{"compound": "Cu2Gd", "space_group": "Imma, no. 74", "system": "(110) face", "method": "RPBE", "Ea(N2(g) dissociative adsorption, RPBE) [eV]": 1.20, "activation barrier Ea for N2(ads) dissociation calculated with the RPBE functional [eV]": 1.67, "RPBE transition-state energy for N2 dissociation [eV]": 1.20, "RPBE molecular adsorption energy of N2 [eV]": -0.47, "dissociative chemisorption energy of N2 with fragments on neighbouring sites at the RPBE level [eV]": -0.37}